First-principles data

DFT (PBEsol) run on Sr2SnP2 (space group Immm) finished: conventional cell volume (Z = 2) = 247.0 Å³
DFT (PBE) run on defect chalcopyrite cadmium indium selenide finished: conventional cell volume (14 atoms) = 423.1 Å³
revPBE run on CoNi4Si10 (space group R-3m, no. 166) finished: conventional cell volume (hexagonal axes, 45 atoms) = 609.8 Å³
r2SCAN meta-GGA run on SrZr2N3 (space group P-3m1, no. 164) finished: conventional cell volume (Z = 1) = 81.78 Å³
PBEsol+D3(BJ) run on KCuCl2 (space group I-42d, no. 122) (remark: doubtful: it relaxed to a cell whose proportions differ from the given one's by over 8%) finished: conventional cell volume = 345.0 Å³, number of formula units Z = 4
WC run on Sn3AsO4F3 (space group R3, no. 146) finished: conventional cell volume (hexagonal axes) = 567.7 Å³, number of formula units Z = 3
r2SCAN+rVV10 run on HfCoNiZn (space group F-43m, no. 216) finished: conventional cell volume (16 atoms) = 211.6 Å³
DFT (PBEsol) run on Cu2HgSnTe4 (space group Pnma, no. 62) finished: conventional cell volume = 932.5 Å³, number of atoms in the cell = 32, volume per atom = 29.14 Å³